Simulation summary

Formula	Space group	Case	Functional	Result
CdZnTe2	P-4m2	Al on Zn's site	hybrid DFT (HSE06)	(+/0) charge transition level above the VBM 1.80 eV; (+/0) charge transition level below the CBM 0.01 eV
GeSb2Se4	-	sheet, two layers, turned 180°, Se over Ge	r²SCAN+rVV10	adhesion energy between the two layers 0.306 J/m2